Computed values

Q: What does PET-OMAD-S (machine-learned potential) give for Ir6Rh6TiAl3 (space group Fmm2)?
A: The speed of sound (shear waves, polycrystal) is 2.942 km s⁻¹ and the elastic-constant Debye temperature T$_D$ is 408.3 K.

Q: What does DFT (LDA) give for Al1 Ga1 P1 Sb1 (space group Pmm2, #25)?
A: The speed of sound (shear waves, polycrystal) is 2.974 km s⁻¹ and the elastic-constant Debye temperature T$_D$ is 342.6 K.